compound & symmetry & theory & result \\
\hline
trigonal Br$_{9}$Cs$_{3}$Pu$_{2}$Sr & P-3m1 & r²SCAN+U & saturation magnetisation μ_0M_s 0.22 T \\
rhombohedral Na$_{3}$Pu$_{3}$S$_{8}$Ta & R-3m & DFT (r2SCAN) & saturation magnetisation μ_0M_s 0.51 T; spin polarization of the density of states at the Fermi level 100 % \\
rhombohedral Br$_{6}$NpPb & R-3 & r²SCAN+rVV10 & saturation magnetisation μ_0M_s 0.13 T \\
tetragonal InTiZnZr & P4mm & DFT (r2SCAN) & saturation magnetisation μ_0M_s 0.19 T; spin polarization of the density of states at the Fermi level -28 % \\
cubic Br$_{6}$Cs$_{2}$LiNp & Fm-3m & r²SCAN+U & saturation magnetisation μ_0M_s 0.13 T \\
BaAlF6 & R-3m & DFT (r2SCAN) & saturation magnetisation μ_0M_s 0.11 T; spin polarization of the density of states at the Fermi level -100 % \\
monoclinic Ag$_{4}$F$_{9}$Zn$_{2}$ & C2/c & DFT (r2SCAN) & saturation magnetisation μ_0M_s 0.055 T; spin polarization of the density of states at the Fermi level -100 % \\
cubic GaNiRuZr & F-43m & DFT (r2SCAN) & saturation magnetisation μ_0M_s 0.13 T; spin polarization of the density of states at the Fermi level -7 % \\
orthorhombic CuGeNi$_{14}$ & Amm2 & DFT (r2SCAN) & saturation magnetisation μ_0M_s 0.59 T; spin polarization of the density of states at the Fermi level -70 % \\
tetragonal CeCuOS & P4/nmm & DFT (r2SCAN) & saturation magnetisation μ_0M_s 0.18 T \\
tetragonal Ba$_{3}$Mg$_{4}$Y & P4/mmm & DFT (r2SCAN) & saturation magnetisation μ_0M_s 0.006 T; spin polarization of the density of states at the Fermi level -7 % \\
trigonal BaO$_{6}$OsSc & P312 & DFT (r2SCAN) & saturation magnetisation μ_0M_s 0.084 T; spin polarization of the density of states at the Fermi level 100 % \\